Computed values

1. Na₂Sn(PO₄)₂ [P-3, no. 147]: DFT-r2SCAN unit cell volume 173.3 Å³, number of formula units Z 1, volume per atom 13.33 Å³